| crystal | case | method | metastable transition level above valence band (+2/+1) [eV] | metastable transition level above valence band (+1/0) [eV] | metastable transition level above valence band (-2/-3) [eV] |
|---|---|---|---|---|---|
| alpha-beryllium oxide | B dopant on a Be site complexed with a B dopant on a Be site (B_Be–B_Be) | r2SCAN | 5.93 | 4.56 | 7.22 |